{"compound": "KSrMoF6", "space_group": "#163", "method": "r2SCAN+U", "quadrupole coupling size (Sr) [MHz]": 61.8, "highest NQR line (Sr) [MHz]": 10.3, "field gradient Vzz (Mo) [×10²¹ V/m²]": 2.47, "field gradient's asymmetry (Mo)": 0.00, "quadrupole coupling size (Mo) [MHz]": 1.31, "highest NQR line (Mo) [MHz]": 0.394}